Computed values

## WCrFeAl (F-43m)
r²SCAN results
saturation magnetisation μ_0M_s: 0.25 T
spin polarization ratio at the Fermi level: -50 %

## Cu1 K2 O12 Pu3 (P-1, triclinic)
r²SCAN+U results
saturation magnetisation μ_0M_s: 0.21 T

## Fe2 Pt2 V1 (C2/m, monoclinic)
r²SCAN results
saturation magnetisation μ_0M_s: 0.75 T
spin polarization ratio at the Fermi level: -15 %

## As2 Ni7 Sb2 V1 (I4/mmm, tetragonal)
r²SCAN results
saturation magnetisation μ_0M_s: 0.052 T
spin polarization ratio at the Fermi level: 27 %

## Bi1 Np1 O2 Pu1 (Cmcm, orthorhombic)
r²SCAN results
saturation magnetisation μ_0M_s: 0.96 T
spin polarization ratio at the Fermi level: 71 %

## CeTe3 (Cmcm)
r²SCAN+rVV10 results
saturation magnetisation μ_0M_s: 0.075 T

## La4AuZn (Pnma)
r²SCAN results
saturation magnetisation μ_0M_s: 0.031 T
spin polarization ratio at the Fermi level: -8 %

## Nb2V4Mo3 (C2/m)
r²SCAN results
saturation magnetisation μ_0M_s: 0.14 T
spin polarization ratio at the Fermi level: -31 %

## O5 Sr2 Ti2 (Imma, orthorhombic)
r²SCAN results
saturation magnetisation μ_0M_s: 0.095 T
spin polarization ratio at the Fermi level: 80 %

## Nb1 Ti1 (P2_1/m, monoclinic)
r²SCAN results
saturation magnetisation μ_0M_s: 0.011 T
spin polarization ratio at the Fermi level: 1 %

## Eu1 Fr1 Mn1 Se3 (Cmcm, orthorhombic)
r²SCAN+rVV10 results
saturation magnetisation μ_0M_s: 0.66 T
spin polarization ratio at the Fermi level: 100 %

## MgPtO2 (Cmmm)
r²SCAN results
saturation magnetisation μ_0M_s: 0.024 T
spin polarization ratio at the Fermi level: -33 %

## Ni1 S3 Tl1 U1 (Cmcm, orthorhombic)
r²SCAN results
saturation magnetisation μ_0M_s: 0.083 T
spin polarization ratio at the Fermi level: 100 %

## La3ScIn2 (Ibam)
r²SCAN results
saturation magnetisation μ_0M_s: 0.13 T
spin polarization ratio at the Fermi level: 75 %

## Fe1 Ni1 O12 V4 (C2, monoclinic)
r²SCAN+U results
saturation magnetisation μ_0M_s: 0.29 T

## C4 Fe5 Mn5 (P1, triclinic)
r²SCAN results
saturation magnetisation μ_0M_s: 2.09 T
spin polarization ratio at the Fermi level: 1 %